Simulation summary

At the r²SCAN level, Cr4FeTi9 (space group P63/mmc, no. 194) shows a total magnetic moment of 3.06 μB per formula unit.
According to DFT-LDA, Al4CoFe3 (space group P4/mmm, no. 123) (remark: other calculations of this phase find no net moment) has a magnetic moment per formula unit of 1.81 μB.
At the r²SCAN level, BaCu2W (space group Pmma, no. 51) shows a total spin moment per formula unit of 0.00 μB.
According to r²SCAN+rVV10, Bi8Se3 (space group R-3m, no. 166) has a total magnetic moment per formula unit of 0.00 μB.
According to r²SCAN+rVV10, Au2ISb (space group P-3, no. 147) has a magnetic moment of 0.00 μB/formula unit.
At the r²SCAN+rVV10 level, S17Se13W9 (space group P1, no. 1) shows a net magnetisation per formula unit of 0.00 μB.
According to AM05, hexagonal MnPtGa (space group P63/mmc) (remark: in its own antiferromagnetic order) has a total spin moment of 0.00 μB per formula unit.
According to GGA-PBE, Al2O4Pb (space group Cm, no. 8) has a total magnetic moment of 0.00 μB/formula unit.
At the r²SCAN level, CrVS3 (space group P-31c) (remark: the magnetic order is undecided) shows a total spin moment of 3.0 μB per formula unit.
According to HISS, O9V4 (space group Pnma, no. 62) has a net moment per formula unit of 2.00 μB.
According to r²SCAN, N3NbTh (space group Cmcm, no. 63) has a magnetic moment per formula unit of 0.00 μB.
According to r²SCAN, AuNiSb2 (space group P-3m1, no. 164) has a total spin moment per formula unit of 0.00 μB.